| crystal | symmetry | functional | remark | net moment per formula unit [μB] |
|---|---|---|---|---|
| ZnScInSe4 | Imma, orthorhombic | r2SCAN+rVV10 | - | 0.00 |
| Ir3AlGe3 | P4_12_12, tetragonal | r2SCAN meta-GGA | - | 0.00 |
| YRu3Te3O18 | R32 | r2SCAN meta-GGA | the magnetic order is undecided | 3.0 |
| HgCd4Te5 | R3m, rhombohedral | r2SCAN+rVV10 | - | 0.00 |
| Cs3Ag2AuP2 | C2/m, monoclinic | HSE06 hybrid DFT | - | 0.00 |
| MgSi2O5 | C2/c, monoclinic | r2SCAN meta-GGA | - | 0.00 |
| C14H24N2NiO15P4 | C2/c, monoclinic | DD-r2SCANH | another spin order may be lower | 2.00 |
| Ni5Si3 | P6_3/mcm, hexagonal | r2SCAN meta-GGA | - | 0.00 |
| Na4YTi3Se8 | R-3m, rhombohedral | r2SCAN meta-GGA | the magnetic order is undecided | 3.00 |
| MnTa2O6 | P4_2/mnm, tetragonal | r2SCAN+U | - | 0.00 |
| FeNiAs4 | P2/m | r2SCAN meta-GGA | - | 0.00 |
| CaCo4Sn12 | Im-3, cubic | r2SCAN meta-GGA | - | 0.00 |
| NaFeAs | P4/nmm, tetragonal | DFT (PBE) | - | 0.00 |
| K2Mn(SO4)2·2H2O | P-1, triclinic | r2SCAN+U | in its own antiferromagnetic order | 0.00 |
| SrCu2HfO4 | P2/c | r2SCAN meta-GGA | - | 0.00 |
| Li2PtSi | P4/mmm | DFT (PBEsol) | - | 0.00 |
| Fe4AlGe | P3m1 | r2SCAN meta-GGA | - | 9.45 |
| Sr3SiO5 | I4/mcm, tetragonal | r2SCAN meta-GGA | - | 0.00 |
| rutile CrO2 | P42/mnm | PBE0 | - | 2.00 |
| KAg2P4 | I4/mmm, tetragonal | r2SCAN meta-GGA | - | 0.00 |
| BaVMnP2 | I-4m2, tetragonal | r2SCAN meta-GGA | doubtful; another spin order may be lower | 1.75 |
| CrNi2Ga | P4/mmm | DFT-LDA | another spin order may be lower | 3.36 |
| MoReTe4 | P-6m2, hexagonal | rev-vdW-DF2 | - | 0.42 |
| Ta4ReWMnFe | Pmm2, orthorhombic | HSE06 hybrid DFT | another spin order may be lower | 1.97 |
| Fr2CuVS4 | Fddd, orthorhombic | r2SCAN+rVV10 | - | 0.00 |
| AgRuF5 | C2/c, monoclinic | r2SCAN meta-GGA | - | 0.00 |
| Ni2H | P-3m1, trigonal | r2SCAN meta-GGA | - | 0.00 |
| Fe5Ga | Cmmm, orthorhombic | r2SCAN meta-GGA | - | 13.12 |
| TlBa2VO6 | Fm-3m, cubic | r2SCAN meta-GGA | - | 0.00 |
| CsAcAu2Hg2 | P-3m1, trigonal | r2SCAN meta-GGA | - | 0.00 |
| Y5Si2 | C2/c, monoclinic | r2SCAN meta-GGA | - | 0.00 |
| MnPtCo2 | P4mm, tetragonal | DFT-LDA | another spin order may be lower | 6.31 |